{"formula": "tetragonal HgZnSe₂", "sg": "I4̄2d, No. 122", "xc": "PBEsol", "cell volume V [Å³]": 405.1, "number of formula units Z": 4}
{"formula": "orthorhombic Nb₂W₂Mo", "sg": "Fmm2, No. 42", "xc": "r2SCAN+rVV10", "cell volume V [Å³]": 329.3, "number of atoms in the cell": 20}